When Ti4VZn [No. 12] is calculated with r2SCAN, the shear modulus is 50.2 GPa, the Young's modulus is 132 GPa, the Poisson ratio is 0.31, the density is 5.22 g/cm³, the hydrostatic bulk modulus is 116 GPa and the universal anisotropy index is 2.0.

We ran r2SCAN on CsAcF4 [P4/mmm] and found that its shear modulus is 23.4 GPa, its Young's modulus is 60.9 GPa, its Poisson ratio is 0.30, its density is 5.71 g/cm³, its hydrostatic bulk modulus is 50.4 GPa and its universal anisotropy index is 0.39.

We ran r2SCAN on ScAg8Zn2 [C2/m] and found that its shear modulus is 29.4 GPa, its Young's modulus is 80.6 GPa, its Poisson ratio is 0.37, its density is 9.26 g/cm³, its hydrostatic bulk modulus is 103 GPa and its universal anisotropy index is 2.8.

We ran r2SCAN on BaIn3 [No. 194] and found that its shear modulus is 10.1 GPa, its Young's modulus is 27.2 GPa, its Poisson ratio is 0.35, its density is 6.19 g/cm³, its hydrostatic bulk modulus is 29.4 GPa and its universal anisotropy index is 1.5.

We ran r2SCAN on ordered Hf0.5Ti0.5N [No. 141] and found that its shear modulus is 178 GPa and its Young's modulus is 439 GPa.

We ran r2SCAN on Cu2HfS3 [No. 12] and found that its shear modulus is 23.3 GPa, its Young's modulus is 61.1 GPa, its Poisson ratio is 0.31, its density is 5.98 g/cm³, its hydrostatic bulk modulus is 45.2 GPa and its universal anisotropy index is 2.5.

When Zr7CN8 [No. 12] is calculated with r2SCAN, the shear modulus is 119 GPa and the Young's modulus is 299 GPa.

We ran r²SCAN+rVV10 on Ag2CdSnTe3S [No. 8] and found that its shear modulus is 12.9 GPa, its Young's modulus is 35.4 GPa, its Poisson ratio is 0.37, its density is 5.83 g/cm³, its hydrostatic bulk modulus is 46.0 GPa and its universal anisotropy index is 1.1.

When CaYB12 [No. 123] is calculated with r2SCAN, the shear modulus is 93.9 GPa, the Young's modulus is 237 GPa, the Poisson ratio is 0.26, the density is 3.10 g/cm³, the hydrostatic bulk modulus is 168 GPa and the universal anisotropy index is 3.7.

When FeZnSb2 [No. 164] is calculated with r2SCAN, the shear modulus is 32.1 GPa, the Young's modulus is 82.9 GPa, the Poisson ratio is 0.29, the density is 7.33 g/cm³, the hydrostatic bulk modulus is 65.7 GPa and the universal anisotropy index is 0.25.

When CsNb2Ir17 [P-3m1] is calculated with r2SCAN, the shear modulus is 43 GPa and the Young's modulus is 112 GPa.

We ran r²SCAN+rVV10 on antimony [No. 64] and found that its shear modulus is 14.0 GPa, its Young's modulus is 35.3 GPa, its Poisson ratio is 0.26, its density is 6.33 g/cm³, its hydrostatic bulk modulus is 21.3 GPa and its universal anisotropy index is 4.7. As measured, Sb (R-3m) has a shear modulus of 20.6 GPa, a Young's modulus of 77.9 GPa (as-cast) and a Poisson's ratio of 0.251. As measured, Sb (antimony, A7 (arsenic type), R-3m) has a density of 6.7 g/cm³. As measured, Sb (trigonal, R-3m) has a bulk modulus of 38.7 GPa (single crystal, 298 K, Reuss value from single-crystal elastic constants).

We ran r²SCAN+U+rVV10 on LiMg3VO5 [No. 8] and found that its shear modulus is 128 GPa and its Young's modulus is 306 GPa.

When Ta2NbTe6 [No. 12] is calculated with r²SCAN+rVV10, the shear modulus is 26.4 GPa, the Young's modulus is 65.1 GPa, the Poisson ratio is 0.23, the density is 8.42 g/cm³, the hydrostatic bulk modulus is 36.0 GPa and the universal anisotropy index is 2.1.

We ran r²SCAN+rVV10 on lead polonide [No. 225] and found that its shear modulus is 25 GPa and its Young's modulus is 63 GPa.

We ran r2SCAN on CaNbO4 [No. 2] and found that its shear modulus is 38.6 GPa, its Young's modulus is 102 GPa, its Poisson ratio is 0.33, its density is 3.86 g/cm³, its hydrostatic bulk modulus is 86.9 GPa and its universal anisotropy index is 3.8.

We ran r²SCAN+U on MnPtCr2O8 [No. 65] and found that its shear modulus is 104 GPa, its Young's modulus is 273 GPa, its Poisson ratio is 0.31, its density is 6.80 g/cm³, its hydrostatic bulk modulus is 240 GPa and its universal anisotropy index is 3.1.

When C6H4CuN6O2 [P21/m] is calculated with r²SCAN+rVV10, the shear modulus is 9.0 GPa, the Young's modulus is 24.1 GPa, the Poisson ratio is 0.34, the density is 1.95 g/cm³, the hydrostatic bulk modulus is 20.3 GPa and the universal anisotropy index is 10.

We ran r2SCAN on Sc2MnPt3Si4 [No. 115] and found that its shear modulus is 59.3 GPa, its Young's modulus is 158 GPa, its Poisson ratio is 0.33, its density is 8.73 g/cm³, its hydrostatic bulk modulus is 152 GPa and its universal anisotropy index is 0.20.

We ran r2SCAN on Ca2In3 [No. 43] and found that its shear modulus is 24.4 GPa, its Young's modulus is 60.9 GPa, its Poisson ratio is 0.25, its density is 4.98 g/cm³, its hydrostatic bulk modulus is 40.1 GPa and its universal anisotropy index is 0.35.

When Al2VSe2S2 [No. 164] is calculated with r²SCAN+rVV10, the shear modulus is 23 GPa and the Young's modulus is 58 GPa.

We ran r²SCAN+rVV10 on CdInPS [No. 160] and found that its shear modulus is 25.1 GPa, its Young's modulus is 66.8 GPa, its Poisson ratio is 0.33, its density is 4.77 g/cm³, its hydrostatic bulk modulus is 66.5 GPa and its universal anisotropy index is 0.96.

We ran r2SCAN on NbMoAs4 [No. 8] and found that its shear modulus is 86.9 GPa, its Young's modulus is 216 GPa, its Poisson ratio is 0.24, its density is 7.68 g/cm³, its hydrostatic bulk modulus is 139 GPa and its universal anisotropy index is 0.44.

We ran r2SCAN on W4O11 [P2/c] and found that its shear modulus is 49 GPa and its Young's modulus is 127 GPa.

When Sc5Ni4Ir [No. 123] is calculated with r2SCAN, the shear modulus is 54.7 GPa, the Young's modulus is 143 GPa, the Poisson ratio is 0.31, the density is 6.85 g/cm³, the hydrostatic bulk modulus is 127 GPa and the universal anisotropy index is 0.01.

When ordered Ta0.5Nb0.5C [No. 194] is calculated with PBEsol, the shear modulus is 223 GPa and the Young's modulus is 547 GPa.

We ran r²SCAN+rVV10 on Ba2PrAsS2 [I4/mmm] and found that its shear modulus is 32 GPa and its Young's modulus is 80 GPa.

We ran r2SCAN on Zr6RuZn [No. 139] and found that its shear modulus is 47.4 GPa, its Young's modulus is 125 GPa, its Poisson ratio is 0.32, its density is 7.23 g/cm³, its hydrostatic bulk modulus is 113 GPa and its universal anisotropy index is 0.57.

When Y3Co7Al2 [R-3m] is calculated with r2SCAN, the shear modulus is 49.8 GPa, the Young's modulus is 131 GPa, the Poisson ratio is 0.31, the density is 6.69 g/cm³, the hydrostatic bulk modulus is 117 GPa and the universal anisotropy index is 0.64.

When Co4Ge3Sb6Te3 [R-3] is calculated with r2SCAN, the shear modulus is 64 GPa and the Young's modulus is 156 GPa.

When Zr6GaSn2 [P-62m] is calculated with r2SCAN, the shear modulus is 63.8 GPa, the Young's modulus is 161 GPa, the Poisson ratio is 0.26, the density is 7.08 g/cm³, the hydrostatic bulk modulus is 113 GPa and the universal anisotropy index is 0.21.

We ran r2SCAN on NpZr3N6 [R-3] and found that its shear modulus is 84.3 GPa, its Young's modulus is 223 GPa, its Poisson ratio is 0.32, its density is 7.36 g/cm³, its hydrostatic bulk modulus is 211 GPa and its universal anisotropy index is 0.37.